crystal & space group & case & theory & remark & result \\
\hline
monoclinic lithium zirconate & - & electrons as charge carriers & HSE06 + SOC & - & thermoelectric power at 300 K and a carrier density of 1e+18 cm⁻³ -477 μV K⁻¹; thermoelectric power at 300 K and a carrier density of 1e+19 cm⁻³ -282 μV K⁻¹; thermoelectric power at 300 K and a carrier density of 1e+20 cm⁻³ -114 μV K⁻¹; thermoelectric power at 300 K and a carrier density of 1e+21 cm⁻³ -54 μV K⁻¹ \\
AgZnGaS$_3$ & Cm & holes & r²SCAN + SOC & - & thermoelectric power at 300 K and a carrier density of 1e+18 cm⁻³ 602 μV K⁻¹; thermoelectric power at 300 K and a carrier density of 1e+19 cm⁻³ 404 μV K⁻¹; thermoelectric power at 300 K and a carrier density of 1e+20 cm⁻³ 211 μV K⁻¹; thermoelectric power at 300 K and a carrier density of 1e+21 cm⁻³ 50 μV K⁻¹ \\
Ag$_2$CdO$_4$ & I4$_1$/amd & electrons as charge carriers & r²SCAN + SOC & The undoped crystal's own electrons and holes change the coefficient by 10 μV/K or more up to 10¹⁸ per cm³ at 600 K and up to 10¹⁹ at 900 K, and the second set's often at heavier doping and lower temperature too. Those values hang on the gap, and on giving electrons and holes the same relaxation time. r2SCAN usually makes a gap too narrow. HSE06 gives these bands a gap of 1.99 eV & thermoelectric power at 300 K and a carrier density of 1e+18 cm⁻³ -656 μV K⁻¹; thermoelectric power at 300 K and a carrier density of 1e+19 cm⁻³ -457 μV K⁻¹; thermoelectric power at 300 K and a carrier density of 1e+20 cm⁻³ -261 μV K⁻¹; thermoelectric power at 300 K and a carrier density of 1e+21 cm⁻³ -78 μV K⁻¹ \\
Al$_3$BC & P6$_3$/mmc & holes & HSE06 + SOC & - & thermoelectric power at 300 K and a carrier density of 1e+18 cm⁻³ 528 μV K⁻¹; thermoelectric power at 300 K and a carrier density of 1e+19 cm⁻³ 332 μV K⁻¹; thermoelectric power at 300 K and a carrier density of 1e+20 cm⁻³ 151 μV K⁻¹; thermoelectric power at 300 K and a carrier density of 1e+21 cm⁻³ 38 μV K⁻¹ \\
PrAsO4 & I41/a & electrons & HSE06 & - & thermoelectric power at 300 K and a carrier density of 1e+18 cm⁻³ -548 μV K⁻¹; thermoelectric power at 300 K and a carrier density of 1e+19 cm⁻³ -363 μV K⁻¹; thermoelectric power at 300 K and a carrier density of 1e+20 cm⁻³ -222 μV K⁻¹; thermoelectric power at 300 K and a carrier density of 1e+21 cm⁻³ -93 μV K⁻¹ \\
Li$_3$Ba$_2$TaN$_4$ & C2/c & electrons as charge carriers & HSE06 + SOC & - & thermoelectric power at 300 K and a carrier density of 1e+18 cm⁻³ -631 μV K⁻¹; thermoelectric power at 300 K and a carrier density of 1e+19 cm⁻³ -433 μV K⁻¹; thermoelectric power at 300 K and a carrier density of 1e+20 cm⁻³ -240 μV K⁻¹; thermoelectric power at 300 K and a carrier density of 1e+21 cm⁻³ -75 μV K⁻¹ \\
CaC$_4$O$_4$ (calcium squarate) & I4$_1$/amd & electrons as charge carriers & HSE06 + SOC & - & thermoelectric power at 300 K and a carrier density of 1e+18 cm⁻³ -662 μV K⁻¹; thermoelectric power at 300 K and a carrier density of 1e+19 cm⁻³ -464 μV K⁻¹; thermoelectric power at 300 K and a carrier density of 1e+20 cm⁻³ -269 μV K⁻¹; thermoelectric power at 300 K and a carrier density of 1e+21 cm⁻³ -104 μV K⁻¹ \\
ZnSnSbAs & Cc & holes & r²SCAN + SOC & The undoped crystal's own electrons and holes change the coefficient by 10 μV/K or more up to 10¹⁸ per cm³ at 300 K, up to 10¹⁹ at 600 K and up to 10¹⁹ at 900 K, and the second set's often at heavier doping and lower temperature too. Those values, of which some even have their sign reversed, hang on the gap, and on giving electrons and holes the same relaxation time. r2SCAN usually makes a gap too narrow. HSE06 gives these bands a gap of 0.45 eV & thermoelectric power at 300 K and a carrier density of 1e+18 cm⁻³ 283 μV K⁻¹; thermoelectric power at 300 K and a carrier density of 1e+19 cm⁻³ 159 μV K⁻¹; thermoelectric power at 300 K and a carrier density of 1e+20 cm⁻³ 74 μV K⁻¹; thermoelectric power at 300 K and a carrier density of 1e+21 cm⁻³ 29 μV K⁻¹ \\
In$_8$As$_7$P & F$\bar{4}$3m & electrons as charge carriers & r²SCAN + SOC & The undoped crystal's own electrons and holes change the coefficient by 10 μV/K or more up to 10¹⁸ per cm³ at 600 K and up to 10¹⁸ at 900 K, and the second set's often at heavier doping and lower temperature too. Those values hang on the gap, and on giving electrons and holes the same relaxation time. r2SCAN usually makes a gap too narrow. HSE06 gives these bands a gap of 0.47 eV & thermoelectric power at 300 K and a carrier density of 1e+18 cm⁻³ -78 μV K⁻¹; thermoelectric power at 300 K and a carrier density of 1e+19 cm⁻³ -33 μV K⁻¹ \\
PbTi3O7 & P21/m & holes & r²SCAN + SOC & - & thermoelectric power at 300 K and a carrier density of 1e+18 cm⁻³ 642 μV K⁻¹; thermoelectric power at 300 K and a carrier density of 1e+19 cm⁻³ 444 μV K⁻¹; thermoelectric power at 300 K and a carrier density of 1e+20 cm⁻³ 248 μV K⁻¹; thermoelectric power at 300 K and a carrier density of 1e+21 cm⁻³ 69 μV K⁻¹ \\
WMoS$_4$ & Cmm2 & electrons as charge carriers & HSE06 + SOC & - & thermoelectric power at 300 K and a carrier density of 1e+18 cm⁻³ -581 μV K⁻¹; thermoelectric power at 300 K and a carrier density of 1e+19 cm⁻³ -386 μV K⁻¹; thermoelectric power at 300 K and a carrier density of 1e+20 cm⁻³ -207 μV K⁻¹; thermoelectric power at 300 K and a carrier density of 1e+21 cm⁻³ -66 μV K⁻¹ \\
Sr$_2$AgO$_2$F & R$\bar{3}$m & electrons as charge carriers & HSE06 + SOC & - & thermoelectric power at 300 K and a carrier density of 1e+18 cm⁻³ -463 μV K⁻¹; thermoelectric power at 300 K and a carrier density of 1e+19 cm⁻³ -269 μV K⁻¹; thermoelectric power at 300 K and a carrier density of 1e+20 cm⁻³ -103 μV K⁻¹; thermoelectric power at 300 K and a carrier density of 1e+21 cm⁻³ -29 μV K⁻¹ \\
La$_2$Ti$_3$O$_9$ & C2/m & holes & HSE06 + SOC & - & thermoelectric power at 300 K and a carrier density of 1e+18 cm⁻³ 714 μV K⁻¹; thermoelectric power at 300 K and a carrier density of 1e+19 cm⁻³ 516 μV K⁻¹; thermoelectric power at 300 K and a carrier density of 1e+20 cm⁻³ 318 μV K⁻¹; thermoelectric power at 300 K and a carrier density of 1e+21 cm⁻³ 127 μV K⁻¹ \\
Ag2HfTeO6 & R3 & electrons & HSE06 + SOC & - & thermoelectric power at 300 K and a carrier density of 1e+18 cm⁻³ -369 μV K⁻¹; thermoelectric power at 300 K and a carrier density of 1e+19 cm⁻³ -182 μV K⁻¹; thermoelectric power at 300 K and a carrier density of 1e+20 cm⁻³ -54 μV K⁻¹ \\
Ag$_5$AuF$_6$ & C2/m & holes & r²SCAN + SOC & The undoped crystal's own electrons and holes change the coefficient by 10 μV/K or more up to 10¹⁸ per cm³ at 600 K and up to 10²⁰ at 900 K, and the second set's often at heavier doping and lower temperature too. Those values, of which some even have their sign reversed, hang on the gap, and on giving electrons and holes the same relaxation time. r2SCAN usually makes a gap too narrow. HSE06 gives these bands a gap of 1.76 eV & thermoelectric power at 300 K and a carrier density of 1e+18 cm⁻³ 662 μV K⁻¹; thermoelectric power at 300 K and a carrier density of 1e+19 cm⁻³ 464 μV K⁻¹; thermoelectric power at 300 K and a carrier density of 1e+20 cm⁻³ 274 μV K⁻¹; thermoelectric power at 300 K and a carrier density of 1e+21 cm⁻³ 121 μV K⁻¹ \\
silver nitrate phase II & - & holes & HSE06 + SOC & - & thermoelectric power at 300 K and a carrier density of 1e+18 cm⁻³ 610 μV K⁻¹; thermoelectric power at 300 K and a carrier density of 1e+19 cm⁻³ 412 μV K⁻¹; thermoelectric power at 300 K and a carrier density of 1e+20 cm⁻³ 221 μV K⁻¹ \\
Hg$_3$BeTe$_4$ & I$\bar{4}$2m & holes & r²SCAN + SOC & The undoped crystal's own electrons and holes change the coefficient by 10 μV/K or more up to 10¹⁹ per cm³ at 600 K and up to 10¹⁹ at 900 K, and the second set's often at heavier doping and lower temperature too. Those values, of which some even have their sign reversed, hang on the gap, and on giving electrons and holes the same relaxation time. r2SCAN usually makes a gap too narrow. HSE06 gives these bands a gap of 0.60 eV & thermoelectric power at 300 K and a carrier density of 1e+18 cm⁻³ 386 μV K⁻¹; thermoelectric power at 300 K and a carrier density of 1e+19 cm⁻³ 223 μV K⁻¹; thermoelectric power at 300 K and a carrier density of 1e+20 cm⁻³ 95 μV K⁻¹; thermoelectric power at 300 K and a carrier density of 1e+21 cm⁻³ 27 μV K⁻¹ \\
Tl$_4$GeS$_4$ & Cc & electrons as charge carriers & HSE06 + SOC & - & thermoelectric power at 300 K and a carrier density of 1e+18 cm⁻³ -558 μV K⁻¹; thermoelectric power at 300 K and a carrier density of 1e+19 cm⁻³ -362 μV K⁻¹; thermoelectric power at 300 K and a carrier density of 1e+20 cm⁻³ -185 μV K⁻¹; thermoelectric power at 300 K and a carrier density of 1e+21 cm⁻³ -61 μV K⁻¹ \\
ErAlGe & Cmcm & holes & r²SCAN + SOC & The undoped crystal's own electrons and holes change the coefficient by 10 μV/K or more up to 10²¹ per cm³ at 300 K, up to 10²¹ at 600 K and up to 10²¹ at 900 K, and the second set's often at heavier doping and lower temperature too. Those values hang on the overlap, and on giving electrons and holes the same relaxation time. r2SCAN can close a real gap & thermoelectric power at 300 K and a carrier density of 1e+18 cm⁻³ 7 μV K⁻¹; thermoelectric power at 300 K and a carrier density of 1e+19 cm⁻³ 7 μV K⁻¹; thermoelectric power at 300 K and a carrier density of 1e+20 cm⁻³ 7 μV K⁻¹; thermoelectric power at 300 K and a carrier density of 1e+21 cm⁻³ 7 μV K⁻¹ \\
Ba3Tb2O5Cl2 & I4/mmm & electrons & r²SCAN + SOC & - & thermoelectric power at 300 K and a carrier density of 1e+18 cm⁻³ -452 μV K⁻¹; thermoelectric power at 300 K and a carrier density of 1e+19 cm⁻³ -258 μV K⁻¹; thermoelectric power at 300 K and a carrier density of 1e+20 cm⁻³ -97 μV K⁻¹; thermoelectric power at 300 K and a carrier density of 1e+21 cm⁻³ -26 μV K⁻¹ \\
C$_7$H$_4$N$_3$OTl & P$\bar{1}$ & electrons as charge carriers & r²SCAN + SOC & - & thermoelectric power at 300 K and a carrier density of 1e+18 cm⁻³ -603 μV K⁻¹; thermoelectric power at 300 K and a carrier density of 1e+19 cm⁻³ -405 μV K⁻¹; thermoelectric power at 300 K and a carrier density of 1e+20 cm⁻³ -212 μV K⁻¹; thermoelectric power at 300 K and a carrier density of 1e+21 cm⁻³ -44 μV K⁻¹ \\
Aurivillius-phase strontium bismuth niobate & Cmc2$_1$ & holes & r²SCAN + SOC & - & thermoelectric power at 300 K and a carrier density of 1e+18 cm⁻³ 714 μV K⁻¹; thermoelectric power at 300 K and a carrier density of 1e+19 cm⁻³ 516 μV K⁻¹; thermoelectric power at 300 K and a carrier density of 1e+20 cm⁻³ 323 μV K⁻¹; thermoelectric power at 300 K and a carrier density of 1e+21 cm⁻³ 151 μV K⁻¹ \\
La$_2$B$_4$O$_9$ & P$\bar{1}$ & holes & HSE06 + SOC & The holes are so heavy that they may hop rather than move in bands, which the calculation assumes & thermoelectric power at 300 K and a carrier density of 1e+18 cm⁻³ 739 μV K⁻¹; thermoelectric power at 300 K and a carrier density of 1e+19 cm⁻³ 540 μV K⁻¹; thermoelectric power at 300 K and a carrier density of 1e+20 cm⁻³ 341 μV K⁻¹; thermoelectric power at 300 K and a carrier density of 1e+21 cm⁻³ 138 μV K⁻¹ \\
kuksite (Pb$_3$Zn$_3$(TeO$_6$)(PO$_4$)$_2$) & - & electrons as charge carriers & r²SCAN + SOC & - & thermoelectric power at 300 K and a carrier density of 1e+18 cm⁻³ -420 μV K⁻¹; thermoelectric power at 300 K and a carrier density of 1e+19 cm⁻³ -228 μV K⁻¹; thermoelectric power at 300 K and a carrier density of 1e+20 cm⁻³ -77 μV K⁻¹ \\